First-principles data

We ran DFT-LDA on GaAl2Sb3 (Imm2) and found that its volume of the conventional unit cell is 343.5 Å³ and its number of atoms in the cell is 12.
When tin(II) oxide (Pmn2₁, orthorhombic) is calculated with DFT-LDA (remark: doubtful: it relaxed to a cell whose proportions differ from the given one's by over 8%), the volume of the conventional unit cell is 67.48 Å³ and the number of atoms in the cell is 4.
We ran r2SCAN meta-GGA on MgAl3 (Cmmm) and found that its volume of the conventional unit cell (Z = 2) is 138.4 Å³ and its volume per atom is 17.30 Å³.
We ran r2SCAN meta-GGA on Sr3Au2Ge2 (C2/m) and found that its volume of the conventional unit cell (Z = 2) is 390.3 Å³.
When CaGa2S4 (Cccm) is calculated with r2SCAN meta-GGA, the volume of the conventional unit cell (Z = 4) is 621.0 Å³.
When Mn3TeO6 (R-3) is calculated with MACE-MPA-0 (machine-learned potential), the volume of the conventional unit cell (hexagonal axes, 60 atoms) is 765.1 Å³.
We ran HSE06 hybrid DFT on BeThO₃ (Pm3̄m, cubic) and found that its volume of the conventional unit cell (5 atoms) is 47.60 Å³.
When TiIrO₄ (Cmmm, orthorhombic) is calculated with MACE-MPA-0 (machine-learned potential), the volume of the conventional unit cell (Z = 2) is 133.1 Å³.
When TiWCP (R3m, rhombohedral) is calculated with DFT (PBEsol), the volume of the conventional unit cell (hexagonal axes, 12 atoms) is 149.4 Å³.
When VW₇ (P4/mmm, tetragonal) is calculated with r2SCAN meta-GGA, the volume of the conventional unit cell is 124.6 Å³ and the number of formula units Z is 1.
We ran DFT (PBE) on germanium(IV) selenide (I4̄2d, tetragonal) and found that its volume of the conventional unit cell (12 atoms) is 355.1 Å³.
When cryolite-type sodium hexafluoronickelate(III) is calculated with r²SCAN+U, the volume of the conventional unit cell (Z = 2) is 237.0 Å³.